Calculated properties

Calculations on Ca2MgN (space group R-3m, rhombohedral) with DFT (LDA) yield a unit-cell volume (hexagonal axes) of 268.2 Å³ and a number of atoms in the cell of 12.
Calculations on MgCd4Zn2Te7 (space group Imm2, orthorhombic) with DFT (r2SCAN) yield a unit-cell volume of 925.0 Å³ and a number of atoms in the cell of 28.
With MACE-MPA-0 (machine-learned potential), we obtain for CsReCl6 (space group R-3m, rhombohedral) a cell volume V (hexagonal axes) of 784.4 Å³ and a number of formula units Z of 3.
Calculations on Cs3Np3SnS8 (space group R-3m, rhombohedral) with r2SCAN+rVV10 yield a cell volume (hexagonal axes) of 1404 Å³ and a number of formula units Z of 3.
With DFT-PBEsol, we obtain for K2AgGaH6 (space group Fm-3m, cubic) a volume of the conventional unit cell (40 atoms) of 465.5 Å³.
Calculations on IrNiGe4 (space group P4/mmm, tetragonal) with DFT (r2SCAN) yield a cell volume V (6 atoms) of 97.24 Å³ and a volume per atom of 16.21 Å³.
With r2SCAN+rVV10, we obtain for La2Rh3Sn5 (space group Ibam) a unit cell volume (Z = 4) of 898.8 Å³ and a volume per atom of 22.47 Å³.
With PET-OMat-S (machine-learned potential), we obtain for Cs2SnIClBr2 (space group Pm, monoclinic) a conventional cell volume (Z = 1) of 345.5 Å³ and a volume per atom of 49.36 Å³.
Calculations on HfZr3O8 (space group I-42m, tetragonal) with PET-MAD-S 1.6 (machine-learned potential) yield a volume of the unit cell of 270.1 Å³ and a number of formula units Z of 2.
With rVV10, we obtain for ZnWS4 (space group C2/c, monoclinic) a volume of the unit cell (24 atoms) of 535.5 Å³.
With DFT (r2SCAN), we obtain for LiBaMgAlSiN4 (space group I-4, tetragonal) a unit cell volume of 868.3 Å³ and a number of atoms in the cell of 72.
With r2SCAN+rVV10, we obtain for Pd2Se3 (space group R-3m) a cell volume (hexagonal axes) of 284.2 Å³, a number of atoms in the cell of 15 and a volume per atom of 18.95 Å³.
Calculations on Y2Fe5B4 (space group Fmmm, orthorhombic) with DFT (r2SCAN) yield a volume of the unit cell (44 atoms) of 523.6 Å³.
Calculations on Cu2In2HfSnO8 (space group Imm2, orthorhombic) with DFT (LDA) yield a unit cell volume of 347.7 Å³ and a number of atoms in the cell of 28.
Calculations on Mg2TiO3 (space group Immm) with r2SCAN+U yield a volume of the conventional unit cell of 118.9 Å³ and a number of atoms in the cell of 12.
Calculations on CaPbTi2O6 (space group P4/mmm, tetragonal) with PET-OMat-S (machine-learned potential) yield a volume of the unit cell (Z = 1) of 121.3 Å³.